Computed values

1. amorphous Si2N2O, Ge on Si's site: HSE06 hybrid DFT (remark: this method missed its lab check in oxides; a learned potential made the glass) standard deviation over sites of the vertical level above valence band (charge -1 to 0) 0.50 eV
2. a-Ti33.33O66.67, Eu atom occupying a Ti site: HSE06 hybrid DFT (remark: this method missed its lab check; a learned potential made the glass) standard deviation over sites of the vertical level above valence band (charge 0 to -1) 0.23 eV, standard deviation over sites of the vertical level above valence band (charge -2 to -1) 0.52 eV